Simulation summary

* C4H5N in Pnma, orthorhombic: r²SCAN+rVV10 effective mass of electrons 1.50 m_0